compound & symmetry & functional & result \\
\hline
AcSbBr₆ & C2/m, #12 & hybrid DFT (HSE06) & theoretical smallest direct band-gap energy E_g,dir 3.30 eV; theoretical band gap including spin-orbit coupling 3.09 eV; theoretical minimum vertical band gap in the presence of SOC 3.10 eV \\
BaZrCl₆ & C2/c, #15 & r2SCAN+rVV10 & magnitude of e²qQ/h at the Zr site 16.2 MHz; highest nuclear quadrupole resonance frequency of zirconium 4.82 MHz \\
HfNbTe₄ & P2/m, #10 & r2SCAN+rVV10 & theoretical band gap including spin-orbit coupling 0.00 eV \\
Nb₃Mo₃AlSi & R3, #146 & DFT (r2SCAN) & incompressibility 212 GPa \\